DFT results

r2SCAN+rVV10 gives CoSn$_2$ (100) on Ga$_2$AsP (100) [zincblende (110)] a shortest interatomic distance across the interface of 2.54 angstrom and an interfacial dipole shift of -0.36 eV.

r2SCAN+rVV10 predicts that CuAu$_3$ (100) on LaYO$_3$ (100) has a shortest interatomic distance across the interface of 1.99 angstrom and an interfacial dipole shift of 1.68 eV.

r2SCAN+rVV10 gives Ta (100) on SrGd$_2$O$_4$ (001) a shortest interatomic distance across the interface of 2.00 angstrom and an interfacial dipole shift of 1.87 eV.

r2SCAN+rVV10 predicts that Im-3m W(100) on P41212 SiO2(001) has a shortest interatomic distance across the interface of 2.02 angstrom.

r2SCAN+rVV10 predicts that Pm-3m YPd3(110) on P-4m2 InGaAs2(100) [zincblende (110)] has a shortest interatomic distance across the interface of 2.40 angstrom and an interfacial dipole shift of -0.26 eV.

r2SCAN+rVV10 gives Fm-3m YB12(100) on Fm-3m MgS(100) a shortest interatomic distance across the interface of 2.02 angstrom and an interfacial dipole shift of 1.37 eV.

r2SCAN+rVV10 gives V$_2$MoO$_8$ (010) on Sb$_2$S$_3$ (100) a shortest interatomic distance across the interface of 2.38 angstrom.

r2SCAN+rVV10 gives TiAlN$_2$ (001) [rock salt (100)] on Y$_2$GeO$_5$ (10-1) a shortest interatomic distance across the interface of 1.80 angstrom and an interfacial dipole shift of -0.115 eV.

r2SCAN+rVV10 predicts that Pnnm PtGe2(010) on R-3m AgInO2(01-12) has a shortest interatomic distance across the interface of 1.88 angstrom and an interfacial dipole shift of -0.01 eV.

r2SCAN+rVV10 predicts that Fm-3m Au(100) on I-4 ZnGa2Te4(100) has a shortest interatomic distance across the interface of 2.54 angstrom and an interfacial dipole shift of -0.0909 eV.

r2SCAN+rVV10 predicts that WC (10-10) on orthorhombic BaTiO$_3$ (100) has a shortest interatomic distance across the interface of 2.07 angstrom and an interfacial dipole shift of 0.20 eV.

r2SCAN+rVV10 predicts that P63/mmc Ti(0001) on R3m InSe(0001) has a shortest interatomic distance across the interface of 2.45 angstrom and an interfacial dipole shift of -0.72 eV.

r2SCAN+rVV10 predicts that Ti (0001) on SrCaGe (101), coincidence cell 2 has a shortest interatomic distance across the interface of 2.65 angstrom and an interfacial dipole shift of 2.30 eV.

r2SCAN+rVV10 predicts that Ru$_5$Si$_3$ (010) on Sr$_2$NI (0001) has a shortest interatomic distance across the interface of 2.65 angstrom and an interfacial dipole shift of 0.48 eV.

r2SCAN+rVV10 gives TiB$_2$ (10-11) on InPS$_4$ (100) a shortest interatomic distance across the interface of 1.84 angstrom and an interfacial dipole shift of -0.94 eV.

r2SCAN+rVV10 gives Pd (100) on CaF$_2$ (111) a shortest interatomic distance across the interface of 2.35 angstrom and an interfacial dipole shift of 0.825 eV.